First-principles data

| Compound | Space group | Case | experimental value | Functional | Remark | Result |
|---|---|---|---|---|---|---|
| intermetallic TaNbW4Mo2 | P-4m2 | - | - | DFT (r2SCAN) | - | bulk modulus K 276 GPa |
| V2GeC | P63/mmc | - | bulk modulus = 165 GPa (MAX phase) | DFT (r2SCAN) | - | bulk modulus K 196 GPa |
| K2TiPo3 | C2/c | - | - | r2SCAN+rVV10 | - | principal EFG component V_zz at the K site 1.44 ×10²¹ V/m²; η_Q(K) 0.22; absolute value of eQV_zz/h at the potassium nucleus 2.10 MHz; highest K NQR frequency 1.06 MHz; principal EFG component V_zz at the Ti site 1.06 ×10²¹ V/m²; η_Q(Ti) 0.09 |
| B1 O8 P1 Pb4 | P2_1/c | lead vacancy, site 4e at 0.27 0.51 0.77, in the growth that favours it most | - | r2SCAN with HSE06 band edges | further charges may be stable | defect formation energy of the 0 charge state for E_F at the valence band edge 2.86 eV; defect formation energy of the -2 charge state for E_F at the valence band edge 4.74 eV; defect formation energy of the -3 charge state for E_F at the valence band edge 8.43 eV; defect formation energy of the -4 charge state for E_F at the valence band edge 12.50 eV |